* face-centered cubic tungsten: rSCAN conventional cell volume (4 atoms) 65.06 Å³, volume per atom 16.27 Å³
* TaTiC2 (#166): PET-MAD-S 1.6 (machine-learned potential) unit-cell volume (hexagonal axes) 127.7 Å³, number of atoms in the cell 12